- TlSr2ScO5 (Ima2): DFT (r2SCAN) distance to the convex hull 0.0 meV atom⁻¹, crystal binding energy relative to isolated atoms 5.32 eV/atom, ρ 6.05 g cm⁻³, formation enthalpy with spin-orbit coupling -2.661 eV/atom
- Ca4Co3C5 (P-1): time-dependent r2SCAN main peak position of the TDDFT energy-loss function 16.0 eV
- ordered In0.5Ga0.5As0.5Sb0.5 (P-4m2), neutral Ga_In center, 32-atom host supercell: SCAN0 computed width of the largest electronic gap close to EF 0.757 eV, computed energy gap between occupied and unoccupied states 0.757 eV
- Ba2PdInO6 (Fm-3m): DFT (r2SCAN) K0 144 GPa
- CuAu-ordered Ga0.5Al0.5As: r2SCANh average volume per atom 22.7 A^3/atom
- AgBiCr2O8 (P-3m1): DFT (r2SCAN) E_f -1.48 eV/atom
- CeCoGe (P4/nmm): DFT (r2SCAN) Vzz(Co) -2.92 ×10²¹ V/m², EFG asymmetry parameter η at the Co site 0.00, modulus of the cobalt nuclear quadrupole coupling e²Qq/h 29.6 MHz, highest pure quadrupole resonance frequency of cobalt 6.35 MHz, Vzz(Ge) 1.15 ×10²¹ V/m², EFG asymmetry parameter η at the Ge site 0.00
- Cs2Tl2PdSn2Te9 (Fmmm): r2SCAN+rVV10 ρ 6.38 g cm⁻³, decomposition energy (negative if stable) 25 meV atom⁻¹, crystal binding energy relative to isolated atoms 3.01 eV/atom
- silicon ditelluride (P2_1/c), electron transport: HSE06 with spin–orbit coupling Seebeck coefficient S at T = 900 K and doping concentration 1e+18 cm⁻³ -605 μV K⁻¹, Seebeck coefficient S at T = 900 K and doping concentration 1e+19 cm⁻³ -410 μV K⁻¹, Seebeck coefficient S at T = 900 K and doping concentration 1e+20 cm⁻³ -221 μV K⁻¹, Seebeck coefficient S at T = 900 K and doping concentration 1e+21 cm⁻³ -78 μV K⁻¹
- Hf4GaC2 (Cmcm): DFT (r2SCAN) stiffness matrix element C44 99.6 GPa, stiffness matrix element C55 139 GPa, stiffness matrix element C66 161 GPa
- Hf2Ta3N4 (P-3m1): r2SCAN-L average volume per atom 12.0 A^3/atom
- Ag2ZnPbTe4 (I-42m), at 1 GPa: TM electronic DOS in a window of about ±0.2 eV centered on the Fermi energy 0.323 states/eV per atom
- MgYScPt2 (I-4m2): hybrid DFT (HSE06) average volume per atom 20.8 A^3/atom
- Mg3Ir3Zn2B (P-62m): DFT (r2SCAN) interband imaginary permittivity ε″ at 0.5 eV 36, interband imaginary permittivity ε″ at 0.75 eV 25, interband imaginary permittivity ε″ at 1 eV 28, interband imaginary permittivity ε″ at 1.25 eV 17, interband imaginary permittivity ε″ at 1.5 eV 13, interband imaginary permittivity ε″ at 2 eV 17
- Zr4W3 (P6/mmm): DFT (r2SCAN) Vzz(W) 7.96 ×10²¹ V/m², EFG asymmetry parameter η at the W site 0.32
- AlSiP3 (Pnma): r2SCAN with spin–orbit coupling (remark: The undoped crystal's own electrons and holes change the coefficient by 10 μV/K or more up to 10¹⁸ per cm³ at 600 K and up to 10¹⁹ at 900 K, and the second set's often at heavier doping and lower temperature too. Those values hang on the gap, and on giving electrons and holes the same relaxation time. r2SCAN usually makes a gap too narrow. HSE06 gives these bands a gap of 0.87 eV) ni at 300 K 7e+14 cm^-3, ni at 600 K 3.1e+17 cm^-3, ni at 900 K 3e+18 cm^-3
- ordered FrPdBr1.5Cl1.5 (R-3m): DFT (PBEsol) E_f -1.08 eV/atom
- I41/amd Mo2N(001) on P-4m2 InGaAs2(001) [zincblende (100)]: r2SCAN+rVV10 smallest cross-interface atomic separation 2.69 Å, interface dipole Δ -0.417 eV
- magnesium orthovanadate (R-3m), N_O center, 18h position, fractional coordinates 0.15, 0.85, 0.58: hybrid DFT (HSE06) (remark: further charges may be stable) charge-state transition level (3+/2+) referenced to the VBM 1.09 eV, charge-state transition level (3+/2+) under the CBM 3.88 eV, charge-state transition level (2+/+) referenced to the VBM 1.12 eV, charge-state transition level (2+/+) under the CBM 3.86 eV, charge-state transition level (+/0) referenced to the VBM 1.80 eV, charge-state transition level (+/0) under the CBM 3.18 eV
- ordered AlP0.5As0.25Sb0.25 (R3m), (0001) in-plane biaxial strain of +1.5%: DFT (r2SCAN) a-axis length 4.086 Å, unit-cell edge length c 39.32 Å, ρ 3.212 g cm⁻³, mean NN distance 2.431 Å, minimum first-shell coordination distance d_min of Sb 2.583 Å, longest Sb bond length in the first coordination shell 2.659 Å
- ZnPu2F8 (C2/m): r2SCAN shifted to the HSE06 gap static refractive index n(0) 1.57, electronic part of the relative permittivity (εel) 2.46, refractive index at 589 nm 1.58, Δn(λ → ∞) 0.032, birefringence at 589 nm 0.032, Vd 68
- La4SbAsSe2 (P2/m): r2SCAN+rVV10 product of resistivity and electron mean free path along the least favourable axis 26.6 ×10⁻¹⁶ Ω m²
- ordered Hf0.8Zr0.2C (I4/m): DFT (r2SCAN) intraband plasma frequency 3.48 eV, Fermi-surface rms average of vF 7.02 ×10⁵ m/s, product of resistivity and mean free path 30.0 ×10⁻¹⁶ Ω m², lowest plasma frequency ωp 3.44 eV, maximum plasma energy ħω_p 3.55 eV, ρλ product along the best axis 28.9 ×10⁻¹⁶ Ω m²
- Hf4SnC3 (P6_3/mmc): DFT (r2SCAN) abs. cross section per particle volume (small sphere in water, 400–700 nm) 15 μm²/μm³, abs. cross section per particle volume (small sphere in water, 700–1350 nm) 5.3 μm²/μm³